Simulation summary

At the GGA-PBEsol level, the neutral tantalum vacancy in Ti3TaCoAl5 (P4mm, No. 99) (40-atom cell) shows a density of electronic states g(E) within roughly 0.4 eV on either side of the Fermi level of 0.734 states/eV per atom, a spin polarization near the Fermi level of 0.17 % and a maximum site-projected spin moment of 0.101 Bohr magnetons. At the LDA level, NbPd5Ag2 (Fmmm) shows a density of electronic states g(E) within roughly 0.4 eV on either side of the Fermi level of 0.493 states/eV per atom. According to PBEsol+SOC, the neutral cobalt vacancy in CeCo2P2 (I4/mmm, No. 139) (25-atom cell) has a density of electronic states g(E) within roughly 0.4 eV on either side of the Fermi level of 1.355 states/eV per atom, a net μ_spin per cell of 4.521 Bohr magnetons, a maximum site-projected spin moment of 0.702 Bohr magnetons and a largest orbital moment magnitude on any atom of 0.074 Bohr magnetons. At the HISS level, Ta2NbCN2 (P3m1) shows a density of electronic states g(E) within roughly 0.4 eV on either side of the Fermi level of 0.330 states/eV per atom. According to r2SCAN+SOC, Pt substituting for Pd (11-fold site) in BaPd4B (Pnma) (1 in 16) has a density of electronic states g(E) within roughly 0.4 eV on either side of the Fermi level of 0.282 states/eV per atom. At the HSE level, Hf2CoIn (P4/mmm, No. 123) (no spin) shows a density of electronic states g(E) within roughly 0.4 eV on either side of the Fermi level of 0.718 states/eV per atom. According to HSE, the neutral nickel vacancy (site 4 of 4) in RhNi4CuAl6 (Amm2, No. 38) (24-atom cell) has a density of electronic states g(E) within roughly 0.4 eV on either side of the Fermi level of 0.276 states/eV per atom. According to MGGAC, SiCP2 (P2_1, No. 4) has a density of electronic states g(E) within roughly 0.4 eV on either side of the Fermi level of 0.201 states/eV per atom. According to HSE, a neutral Pd vacancy (4-fold site) in SrPd2GaSi (P4/nmm) (40-atom cell) has a density of electronic states g(E) within roughly 0.4 eV on either side of the Fermi level of 0.470 states/eV per atom. At the GGA-PBEsol level, SrY2S3 (P-3m1, No. 164) (P-3m1 order with 33% unlike pairs) shows a density of electronic states g(E) within roughly 0.4 eV on either side of the Fermi level of 0.333 states/eV per atom. At the WC level, WRh2 (Pnma, No. 62) shows a density of electronic states g(E) within roughly 0.4 eV on either side of the Fermi level of 0.583 states/eV per atom. According to optB88-vdW, Nb substituting for Te (site 2 of 2) in Ag2Te2O7 (Imma) (1 in 8) has a density of electronic states g(E) within roughly 0.4 eV on either side of the Fermi level of 0.331 states/eV per atom. According to LDA, Nb2SiGeSe2 (P-4m2, No. 115) has a density of electronic states g(E) within roughly 0.4 eV on either side of the Fermi level of 0.468 states/eV per atom. At the r²SCAN level, arsenic incorporated on the silicon sublattice in Ir3NiSi2 (P-4m2, No. 115) (1 in 8) shows a density of electronic states g(E) within roughly 0.4 eV on either side of the Fermi level of 0.537 states/eV per atom. At the r²SCAN level, the neutral palladium vacancy (site 2 of 3) in Ca4RhPd3 (P4/mmm, No. 123) (32-atom cell) shows a density of electronic states g(E) within roughly 0.4 eV on either side of the Fermi level of 0.372 states/eV per atom. According to r²SCAN, nickel incorporated on the tantalum sublattice in alpha-tantalum hemicarbide (1 in 18) has a density of electronic states g(E) within roughly 0.4 eV on either side of the Fermi level of 0.316 states/eV per atom. At the GGA-PBEsol level, Ni3HgAlGa (Pmmm, No. 47) (+1% biaxial strain in the (001) plane, other dimensions held) shows a density of electronic states g(E) within roughly 0.4 eV on either side of the Fermi level of 0.489 states/eV per atom, a strain energy per atom of 2.535 meV per atom and an avg. in-plane stress (+ = tension) of 3.301 GPa. At the HSE level, neutral interstitial nitrogen in ZrNb2MoN4 (P3m1, No. 156) (32-atom cell) shows a density of electronic states g(E) within roughly 0.4 eV on either side of the Fermi level of 0.235 states/eV per atom. According to HSE03, a neutral Sb-on-Bi antisite in BaZnBiSb (C2/m) (32-atom cell) has a density of electronic states g(E) within roughly 0.4 eV on either side of the Fermi level of 0.173 states/eV per atom. At the rev-vdW-DF2 level, the neutral barium vacancy in Ba2Ga3Sn5 (P-4m2, No. 115) (30-atom cell) shows a density of electronic states g(E) within roughly 0.4 eV on either side of the Fermi level of 0.438 states/eV per atom. At the BEEF-vdW level, a neutral niobium antisite on the rhodium site in Nb6RhAu (Pm-3, No. 200) (32-atom cell) shows a density of electronic states g(E) within roughly 0.4 eV on either side of the Fermi level of 0.980 states/eV per atom. According to GGA-PBEsol, Rh6CoNi (Pmma, No. 51) (2 + 2 superlattice) (remark: doubtful) has a density of electronic states g(E) within roughly 0.4 eV on either side of the Fermi level of 1.476 states/eV per atom and a maximum site-projected spin moment of 1.813 Bohr magnetons. At the r2SCAN+rVV10 level, Mg4Hf4Sb3As (Amm2, No. 38) shows a density of electronic states g(E) within roughly 0.4 eV on either side of the Fermi level of 0.416 states/eV per atom. At the GGA-PBEsol level, L12 TiIr3 (Pm-3m, No. 221) shows a density of electronic states g(E) within roughly 0.4 eV on either side of the Fermi level of 0.702 states/eV per atom.